At the DFT (r2SCAN) level, W2MoCr (space group P4/mmm, tetragonal) shows an interband ε2 (0.5 eV) of 54, an interband ε2 (0.75 eV) of 98, an interband ε2 (1 eV) of 60, an interband ε2 (1.25 eV) of 40, an interband ε2 (1.5 eV) of 30 and an interband ε2 (2 eV) of 24.